Calculated properties

[SevenNet-l3i5 (machine-learned potential)] V2Co3 (I4/mmm): unit cell volume (10 atoms) = 113.9 Å³